r²SCAN gives LaPtGaSi (space group Cmcm) a nearest-neighbour Pt–Si distance of 2.45 Å, a shortest Ga–Ga distance of 2.54 Å and a nearest-neighbour La–Si distance of 3.23 Å.
r2SCAN+rVV10 predicts that C14H15ClN2O2S (space group P-1) has a nearest-neighbour H–N distance of 1.02 Å, a nearest-neighbour C–H distance of 1.08 Å, a nearest-neighbour C–O distance of 1.23 Å, a nearest-neighbour C–N distance of 1.33 Å, a shortest C–C distance of 1.36 Å and a nearest-neighbour C–S distance of 1.69 Å.
r2SCAN+rVV10 predicts that La4SiPBr2 (space group P2/m) has a nearest-neighbour La–P distance of 2.92 Å, a nearest-neighbour La–Si distance of 2.94 Å and a nearest-neighbour La–Br distance of 3.23 Å.
r2SCAN+rVV10 predicts that LaAgSnTe3 (space group P21/m) has a shortest Ag–Ag distance of 2.85 Å, a nearest-neighbour Ag–Te distance of 2.87 Å, a nearest-neighbour Sn–Te distance of 3.03 Å and a nearest-neighbour La–Te distance of 3.28 Å.
r2SCAN+rVV10 gives Na3TlIn2Br6 (space group C2/m) a nearest-neighbour Na–Br distance of 2.96 Å, a nearest-neighbour In–Br distance of 3.28 Å and a nearest-neighbour Tl–Br distance of 3.29 Å.
r2SCAN+U gives Ni2PuO6 (space group Pnnm) a nearest-neighbour Pu–O distance of 1.93 Å and a nearest-neighbour Ni–O distance of 1.97 Å.
r2SCAN+U predicts that CrUMoO6 (space group P-31c) has a nearest-neighbour Cr–O distance of 1.99 Å, a nearest-neighbour U–O distance of 2.09 Å and a nearest-neighbour Mo–O distance of 2.14 Å.
r2SCAN+rVV10 gives NH4La(C2O4)2 (space group P21/c) a nearest-neighbour N–H distance of 1.02 Å, a nearest-neighbour C–O distance of 1.25 Å and a nearest-neighbour La–O distance of 2.48 Å.
r²SCAN gives CaMgAu6 (space group P4/mmm) a shortest Au–Au distance of 2.89 Å, a nearest-neighbour Mg–Au distance of 2.89 Å and a nearest-neighbour Ca–Au distance of 2.98 Å.
r2SCAN+rVV10 gives C12H10Br2CdN4S2 (space group C2/c) a nearest-neighbour N–H distance of 1.03 Å, a nearest-neighbour C–H distance of 1.08 Å, a nearest-neighbour C–N distance of 1.17 Å, a shortest C–C distance of 1.38 Å, a nearest-neighbour C–S distance of 1.64 Å and a nearest-neighbour Cd–S distance of 2.64 Å.
r²SCAN gives La3Mg2Ni4 (space group C2/m) a shortest Ni–Ni distance of 2.48 Å, a nearest-neighbour Mg–Ni distance of 2.58 Å and a nearest-neighbour La–Ni distance of 2.92 Å.
r²SCAN gives Sr7YbIr2O12 (space group R32) a nearest-neighbour Ir–O distance of 2.06 Å, a nearest-neighbour Yb–O distance of 2.28 Å and a nearest-neighbour Sr–O distance of 2.43 Å.
r²SCAN predicts that Ba2Au3Ga6 (space group P-62m) has a shortest Ga–Ga distance of 2.57 Å, a nearest-neighbour Au–Ga distance of 2.61 Å and a nearest-neighbour Ba–Au distance of 3.45 Å.
r2SCAN+rVV10 predicts that CsCl5 (space group C2/m) has a shortest Cl–Cl distance of 2.05 Å and a nearest-neighbour Cs–Cl distance of 3.51 Å.
r2SCAN+rVV10 gives Cs4U3PuS8 (space group R-3m) a nearest-neighbour U–S distance of 2.82 Å, a nearest-neighbour Pu–S distance of 2.84 Å and a nearest-neighbour Cs–S distance of 3.47 Å.
r2SCAN+rVV10 predicts that C8H16BaN4O9S2 (space group P-1) has a nearest-neighbour O–H distance of 0.97 Å, a nearest-neighbour N–H distance of 1.03 Å, a nearest-neighbour C–H distance of 1.08 Å, a nearest-neighbour C–O distance of 1.26 Å, a nearest-neighbour C–N distance of 1.35 Å and a nearest-neighbour C–S distance of 1.67 Å.